Calculated properties

Ga5NAs4 (space group Imm2) | PET-OMat-S (machine-learned potential) | cell volume (20 atoms): 417.7 Å³
thallium selenoiodide (space group P4/mnc) | r2SCANh | volume of the unit cell: 863.5 Å³ | number of atoms in the cell: 22 | volume per atom: 39.25 Å³
SnGa3Pd4Y2 (space group P-4m2) | r2SCAN | unit cell volume: 189.7 Å³ | number of atoms in the cell: 10
ZnScAsO (space group P4/nmm) | r2SCAN | unit cell volume: 124.0 Å³ | number of formula units Z: 2
Zr7Mn2 (space group C2/m) | r2SCAN | unit cell volume: 363.7 Å³ | number of atoms in the cell: 18
Mo6PbS8 (space group R-3) | PBEsol | cell volume (hexagonal axes, 45 atoms): 818.8 Å³
AgCrTiS4 (space group Imma) | MACE-MPA-0 (machine-learned potential) | unit-cell volume (Z = 4): 549.9 Å³
OsCrW (space group Imma) | MS-B86bl | unit cell volume (Z = 4): 166.5 Å³
tantalum diantimonide (space group I4/mmm) | PET-OMat-S (machine-learned potential) | unit-cell volume (6 atoms): 130.9 Å³
Zn3Nd (space group Pnma) | r2SCAN | unit-cell volume (Z = 4): 307.8 Å³ | volume per atom: 19.24 Å³
Hg2CdTeSSe (space group P21) | Stillinger-Weber (force field) | volume of the unit cell (12 atoms): 344.0 Å³
magnesium silicon nitride (space group P3m1) | rMS-RPBEl | conventional cell volume: 44.42 Å³ | number of formula units Z: 1